WCr$_3$Ni$_{12}$ (P4/mmm, no. 123) / r²SCAN / total spin moment 8.51 μB per formula unit
K2Na2SiSe4 (Ibam) / r2SCAN+rVV10 / magnetic moment 0.00 μB/formula unit
Mn$_2$CoCuAl$_4$ (Pmmm, no. 47) / PBEsol (remark: another spin order may be lower) / total spin moment 4.20 μB per formula unit
Fr2Rb2V3F10 (C2/m) / r2SCAN+U / net moment 0.00 μB/formula unit
MnZnSn (P4/nmm, no. 129) / r2SCAN-L (remark: not the ground state) / total magnetic moment per formula unit 3.22 μB
LiRhZn$_2$ (Fm-3m, no. 225) / r²SCAN / total spin moment per formula unit 0.00 μB
FePdPtCu (I-4m2, no. 119) / r²SCAN / total spin moment 4.01 μB/formula unit
KMgP (P4/nmm, no. 129) / r2SCAN+rVV10 / total magnetization 0.00 μB per formula unit
KBS$_2$O$_8$ (C2, no. 5) / r²SCAN / magnetic moment 0.00 μB/formula unit
Ti$_3$GaC (Cmcm, no. 63) / r²SCAN / net magnetic moment 0.00 μB per formula unit
Hf$_3$N$_2$ (R3m, no. 160) / r²SCAN / magnetic moment 0.00 μB/formula unit
Sr$_2$Fe$_3$O$_5$ (Cmmm, no. 65) / PBEsol (remark: another spin order may be lower) / magnetic moment 8.51 μB/formula unit
Li$_2$Nb$_2$CN$_2$ (P6$_3$mc, no. 186) / r²SCAN / total magnetic moment per formula unit 0.00 μB
MgTaVIr$_3$Sb$_3$ (Cm, no. 8) / r²SCAN / total magnetic moment 0.00 μB per formula unit
TiBe$_2$ (P6/mmm, no. 191) / r2SCAN+rVV10 / magnetic moment 0.00 μB per formula unit
Ta$_3$N (P6$_3$22, no. 182) / r²SCAN / net magnetic moment 0.00 μB per formula unit
CsCu$_2$Se$_2$ (I4/m, no. 87) / r²SCAN / net moment 0.00 μB/formula unit
Cs$_2$HfO$_3$ (C2/m, no. 12) / r2SCAN+rVV10 / magnetic moment 0.00 μB per formula unit
Pb$_2$F$_3$ (P4/nmm, no. 129) / r2SCAN+rVV10 / net magnetisation per formula unit 0.00 μB
ZrH$_2$O (P6$_3$/mmc, no. 194) / vdW-DF3-opt2 / total magnetic moment 0.00 μB per formula unit
MgSiCl (P-3m1) / r2SCAN+rVV10 / net moment 0.00 μB/formula unit
K$_2$Mg$_3$Te$_4$ (C222, no. 21) / r2SCAN+rVV10 / net magnetic moment 0.00 μB/formula unit
Cr3Ir7 (Amm2) / r²SCAN / magnetic moment 0.00 μB/formula unit
La$_2$Co$_3$O$_9$ (P-3m1, no. 164) / r²SCAN / magnetic moment per formula unit 7.33 μB